Calculations on TiReSi (P-62m) with r2SCAN meta-GGA yield a cell volume (Z = 3) of 128.4 Å³. With r2SCAN meta-GGA, we obtain for MnPtBe (Cmcm) a conventional cell volume (12 atoms) of 148.3 Å³. Calculations on SrFe$_2$O$_4$ (Ama2) with r2SCAN+U yield a cell volume V (28 atoms) of 421.1 Å³ and a volume per atom of 15.04 Å³. Calculations on Na$_5$H$_4$Cl (Immm) with SevenNet-0 (machine-learned potential) yield a cell volume of 331.5 Å³ and a number of formula units Z of 2. Calculations on CePtSi (P-6m2) with r2SCAN meta-GGA yield a cell volume V (Z = 1) of 64.20 Å³. Calculations on Cr4Ru (I4/m) with OFR2 yield a conventional cell volume of 116.1 Å³ and a number of formula units Z of 2. Calculations on Li$_2$SnO$_2$ (P-3m1) with DFT-LDA yield a unit cell volume of 55.63 Å³ and a number of atoms in the cell of 5. Calculations on ZrNbB$_2$S (P3m1) with r2SCAN meta-GGA yield a cell volume of 62.30 Å³, a number of atoms in the cell of 5 and a volume per atom of 12.46 Å³. Calculations on HfZrC2 (R-3m) with PET-MAD-S 1.6 (machine-learned potential) yield a cell volume (hexagonal axes) of 308.0 Å³, a number of formula units Z of 6 and a volume per atom of 12.83 Å³. Calculations on ZrPt2SeTe5 (P3m1) with PBE+D3(BJ) yield a unit cell volume (9 atoms) of 227.3 Å³. Calculations on TiNiIr$_2$ (Cmmm) with r2SCAN meta-GGA yield a conventional cell volume of 321.6 Å³ and a number of atoms in the cell of 24. With HSEsol, we obtain for grossite CaAl$_4$O$_7$ a unit-cell volume (48 atoms) of 585.6 Å³.